DFT results

| formula | space group | method | remark | bulk over shear modulus | longitudinal sound speed [km/s] | transverse sound speed [km/s] | mean sound speed [km/s] | Debye temperature [K] | minimum lattice thermal conductivity [W/(m K)] |
|---|---|---|---|---|---|---|---|---|---|
| VFeGa | I4mm | DFT (r2SCAN) | metallic, and in good metals electrons carry most of the heat | 1.76 | 5.45 | 3.10 | 3.45 | 437 | 1.2 |
| CaScRh | P4/nmm | DFT (r2SCAN) | metallic, and in good metals electrons carry most of the heat | 2.48 | 4.45 | 2.28 | 2.55 | 265 | 0.61 |
| BaSi2As2 | P42mc | r2SCAN+rVV10 | - | 1.53 | 4.93 | 2.91 | 3.22 | 329 | 0.70 |
| tetragonal MoMn₂O₆ | P4₂/mnm, No. 136 | r2SCAN+U | - | 2.54 | 7.28 | 3.70 | 4.15 | 567 | 1.7 |
| orthorhombic Al₅Hf₃ | Pmmm, No. 47 | DFT (r2SCAN) | metallic, and in good metals electrons carry most of the heat | 1.40 | 5.33 | 3.23 | 3.57 | 406 | 0.96 |
| YNi4Ga8 | I4/mmm | DFT (r2SCAN) | metallic, and in good metals electrons carry most of the heat | 1.88 | 5.32 | 2.97 | 3.31 | 407 | 1.1 |
| tetragonal AuPd₉Mn₂ | P4/mmm, No. 123 | DFT (r2SCAN) | metallic, and in good metals electrons carry most of the heat | 3.07 | 4.53 | 2.16 | 2.43 | 293 | 0.81 |
| Sm3Si6N11 | P4bm | DFT (r2SCAN) | - | 1.49 | 7.56 | 4.50 | 4.98 | 645 | 1.7 |
| tetragonal PtPdSr₄ | I4₁/amd, No. 141 | DFT (r2SCAN) | metallic, and in good metals electrons carry most of the heat | 2.61 | 3.07 | 1.55 | 1.73 | 160 | 0.33 |
| tetragonal RhSrBaO₄ | I4mm, No. 107 | DFT (r2SCAN) | metallic, and in good metals electrons carry most of the heat | 2.22 | 5.65 | 2.99 | 3.35 | 409 | 1.1 |
| triclinic MoHoO₄Br | P1̄, No. 2 | DFT (r2SCAN) | - | 2.02 | 3.96 | 2.16 | 2.41 | 277 | 0.68 |
| monoclinic MnNa₂O₂ | C2/c, No. 15 | r2SCAN+U | - | 2.07 | 5.67 | 3.07 | 3.43 | 431 | 1.2 |
| rhombohedral CaBa₆ | R3̄m, No. 166 | DFT (r2SCAN) | metallic, and in good metals electrons carry most of the heat | 1.43 | 2.32 | 1.39 | 1.54 | 116 | 0.18 |
| hexagonal Al₃RuHf₃Ge₂ | P6̄2m, No. 189 | DFT (r2SCAN) | metallic, and in good metals electrons carry most of the heat | 2.03 | 5.03 | 2.74 | 3.06 | 355 | 0.89 |
| monoclinic TiCsBr₃ | C2/m, No. 12 | r2SCAN+U+rVV10 | - | 2.45 | 2.56 | 1.32 | 1.47 | 138 | 0.29 |
| Y2CoNiSn4 | Pm | DFT (r2SCAN) | metallic, and in good metals electrons carry most of the heat | 2.54 | 4.16 | 2.11 | 2.37 | 251 | 0.59 |
| orthorhombic Ga₄CuPdSr₂ | Amm2, No. 38 | DFT (r2SCAN) | metallic, and in good metals electrons carry most of the heat | 2.05 | 3.94 | 2.14 | 2.39 | 256 | 0.59 |
| trigonal Al₂SrSi₂O₈ | P3̄c1, No. 165 | DFT (r2SCAN) | - | 2.21 | 7.13 | 3.79 | 4.23 | 527 | 1.4 |
| triclinic C₆H₅BKN₃ | P1̄, No. 2 | r2SCAN+rVV10 | - | 2.27 | 3.48 | 1.83 | 2.05 | 259 | 0.71 |
| C16H22La2O14P4 | P-1 | r2SCAN+rVV10 | - | 2.26 | 4.75 | 2.51 | 2.80 | 386 | 1.2 |
| tetragonal IrRh₄Mg₅ | P4/mmm, No. 123 | DFT (r2SCAN) | metallic, and in good metals electrons carry most of the heat | 1.97 | 5.24 | 2.88 | 3.22 | 390 | 1.0 |
| trigonal Ni₇Fe₂ | P3̄1m, No. 162 | DFT (r2SCAN) | metallic, and in good metals electrons carry most of the heat | 2.30 | 6.06 | 3.18 | 3.56 | 479 | 1.4 |
| C32H26Mn2N4O10 | P-1 | r2SCAN+rVV10 | - | 3.50 | 3.97 | 1.81 | 2.04 | 288 | 0.95 |
| tetragonal ordered CaGa₀.₅Al₃.₅ | P4mm, No. 99 | DFT (r2SCAN) | metallic, and in good metals electrons carry most of the heat | 2.08 | 6.10 | 3.30 | 3.69 | 400 | 0.94 |